{"compound": "As2P", "space_group": "#12", "method": "r²SCAN+rVV10", "elastic constant (C44) [GPa]": 30.7, "elastic constant (C55) [GPa]": 8.8, "elastic constant (C66) [GPa]": 13.3, "elastic constant (C15) [GPa]": -0.9, "elastic constant (C25) [GPa]": 9.5, "elastic constant (C35) [GPa]": 10.1}
{"compound": "Y6CO3N2", "space_group": "C2/m", "method": "r²SCAN", "elastic constant (C11) [GPa]": 308, "elastic constant (C12) [GPa]": 81.8, "elastic constant (C13) [GPa]": 87.1, "elastic constant (C22) [GPa]": 309, "elastic constant (C23) [GPa]": 87.6, "elastic constant (C33) [GPa]": 280}
{"compound": "CaAg2Au2", "space_group": "#139", "method": "r²SCAN", "elastic constant (C11) [GPa]": 83.3, "elastic constant (C12) [GPa]": 77.2, "elastic constant (C13) [GPa]": 70.0, "elastic constant (C33) [GPa]": 136, "elastic constant (C44) [GPa]": 24.6, "elastic constant (C66) [GPa]": 37.3}
{"compound": "Rb3Pr3P4S16", "space_group": "#2", "method": "r²SCAN+rVV10", "elastic constant (C45) [GPa]": 1.2, "elastic constant (C46) [GPa]": -0.6, "elastic constant (C56) [GPa]": 6.6}
{"compound": "SnPTe3", "space_group": "#7", "method": "r²SCAN+rVV10", "elastic constant (C44) [GPa]": 14.8, "elastic constant (C55) [GPa]": 13.2, "elastic constant (C66) [GPa]": 13.6, "elastic constant (C15) [GPa]": -1.2, "elastic constant (C25) [GPa]": 3.0, "elastic constant (C35) [GPa]": 4.4}
{"compound": "Ba4Ga2Al3", "space_group": "#12", "method": "r²SCAN", "elastic constant (C11) [GPa]": 43.2, "elastic constant (C12) [GPa]": 11.7, "elastic constant (C13) [GPa]": 9.9, "elastic constant (C22) [GPa]": 62.5, "elastic constant (C23) [GPa]": 16.7, "elastic constant (C33) [GPa]": 35.4}
{"compound": "ScTi3Rh4", "space_group": "P4/mmm", "method": "r²SCAN", "elastic constant (C11) [GPa]": 243, "elastic constant (C12) [GPa]": 146, "elastic constant (C13) [GPa]": 163, "elastic constant (C33) [GPa]": 222, "elastic constant (C44) [GPa]": 54.8, "elastic constant (C66) [GPa]": 66.0}
{"compound": "MoO3", "space_group": "R3c", "method": "r²SCAN", "elastic constant (C11) [GPa]": 69.3, "elastic constant (C12) [GPa]": -11.6, "elastic constant (C13) [GPa]": 21.6, "elastic constant (C33) [GPa]": 153, "elastic constant (C44) [GPa]": 15.0, "elastic constant (C14) [GPa]": 11.3}
{"compound": "Mg5ZnIn", "space_group": "#123", "method": "r²SCAN", "elastic constant (C11) [GPa]": 75.7, "elastic constant (C12) [GPa]": 23.7, "elastic constant (C13) [GPa]": 33.0, "elastic constant (C33) [GPa]": 58.3, "elastic constant (C44) [GPa]": 26.1, "elastic constant (C66) [GPa]": 26.4}
{"compound": "Yb2ZnOsO6", "space_group": "C2/m", "method": "r²SCAN", "elastic constant (C11) [GPa]": 232, "elastic constant (C12) [GPa]": 117, "elastic constant (C13) [GPa]": 145, "elastic constant (C22) [GPa]": 246, "elastic constant (C23) [GPa]": 131, "elastic constant (C33) [GPa]": 277}
{"compound": "SrAgVO4", "space_group": "#11", "method": "r²SCAN", "remark": "elastically unstable", "elastic constant (C46) [GPa]": -14.1}
{"compound": "C8H12ClN3O", "space_group": "#2", "method": "r²SCAN+rVV10", "elastic constant (C24) [GPa]": 0.6, "elastic constant (C25) [GPa]": -5.0, "elastic constant (C26) [GPa]": -1.8, "elastic constant (C34) [GPa]": 5.6, "elastic constant (C35) [GPa]": -8.4, "elastic constant (C36) [GPa]": -4.2}
{"compound": "Zr4ZnGaN2", "space_group": "#187", "method": "r²SCAN", "elastic constant (C11) [GPa]": 270, "elastic constant (C12) [GPa]": 78.2, "elastic constant (C13) [GPa]": 97.4, "elastic constant (C33) [GPa]": 229, "elastic constant (C44) [GPa]": 97.0}
{"compound": "C4H10CdCl4F6N2", "space_group": "C2/c", "method": "r²SCAN+rVV10", "elastic constant (C11) [GPa]": 20.8, "elastic constant (C12) [GPa]": 12.9, "elastic constant (C13) [GPa]": 12.8, "elastic constant (C22) [GPa]": 27.0, "elastic constant (C23) [GPa]": 12.3, "elastic constant (C33) [GPa]": 30.2}
{"compound": "La3MgAlSe7", "space_group": "#173", "method": "r²SCAN+rVV10 and r²SCAN", "elastic constant (C11) [GPa]": 94.1, "elastic constant (C12) [GPa]": 28.8, "elastic constant (C13) [GPa]": 43.8, "elastic constant (C33) [GPa]": 60.0, "elastic constant (C44) [GPa]": 33.1}
{"compound": "Ni7Pt2Cu", "space_group": "#2", "method": "r²SCAN", "elastic constant (C11) [GPa]": 340, "elastic constant (C12) [GPa]": 115, "elastic constant (C13) [GPa]": 158, "elastic constant (C22) [GPa]": 338, "elastic constant (C23) [GPa]": 127, "elastic constant (C33) [GPa]": 332}
{"compound": "C8H14K2O12", "space_group": "#14", "method": "r²SCAN+rVV10", "elastic constant (C46) [GPa]": -1.7}
{"compound": "PuWC2", "space_group": "#62", "method": "r²SCAN", "elastic constant (C11) [GPa]": 423, "elastic constant (C12) [GPa]": 121, "elastic constant (C13) [GPa]": 144, "elastic constant (C22) [GPa]": 301, "elastic constant (C23) [GPa]": 150, "elastic constant (C33) [GPa]": 411}
{"compound": "Nd2CuGe2O8", "space_group": "#8", "method": "r²SCAN", "elastic constant (C46) [GPa]": -25.2}
{"compound": "Zr3C2O", "space_group": "#12", "method": "r²SCAN", "elastic constant (C44) [GPa]": 156, "elastic constant (C55) [GPa]": 159, "elastic constant (C66) [GPa]": 154, "elastic constant (C15) [GPa]": -13.6, "elastic constant (C25) [GPa]": 17.7, "elastic constant (C35) [GPa]": 1.5}
{"compound": "TaNi2TeSe2", "space_group": "#11", "method": "r²SCAN+rVV10", "elastic constant (C46) [GPa]": 18.6}
{"compound": "orthorhombic HoCoO3", "method": "r²SCAN+U", "elastic constant (C44) [GPa]": 99.6, "elastic constant (C55) [GPa]": 143, "elastic constant (C66) [GPa]": 135}
{"compound": "C4H4N6S4Zn", "space_group": "#19", "method": "r²SCAN+rVV10", "elastic constant (C44) [GPa]": 12.6, "elastic constant (C55) [GPa]": 7.2, "elastic constant (C66) [GPa]": 16.0}
{"compound": "BaGe2F6", "space_group": "#15", "method": "r²SCAN", "elastic constant (C46) [GPa]": -3.2}